Calculated properties

Crystal; Space group; System; Method; Remark; Result
Ca2PF; Pmmn, orthorhombic; +3% biaxial strain in the (001) plane; r²SCANh; -; volume 21.8 Å^3/atom
Sr3P2H4; C2/m, monoclinic; -; r²SCAN+rVV10; -; net magnetic moment μ 0.00 Bohr magnetons per atom
MnGeO4; P2/c, monoclinic; -; Boltzmann equation in r²SCAN; without scattering by spins; "anisotropy factor κ_lat(max)/κ_lat(min) at T = 300 K from the BTE with the r2SCAN meta-GGA 1.21; minimum principal component of κph(300 K) from the BTE at the r²SCAN level 27.55 W m⁻¹ K⁻¹; direction-averaged lattice contribution to the thermal conductivity at 300 K from Boltzmann transport theory at the r2SCAN level 29.53 W m⁻¹ K⁻¹; direction-averaged κL (r2SCAN, 300 K, 20 nm grains) 8 W m⁻¹ K⁻¹"
Li2Mn3RhO8; C2/m, monoclinic; -; r²SCAN+U; -; "effective density of states for holes at T = 300 K 5.9e+19 per cm³; E(VB) − E(VB−1) in the spin channel of the valence-band maximum 0.94 eV; energy separation between the spin-up and spin-down valence-band maxima 0.68 eV"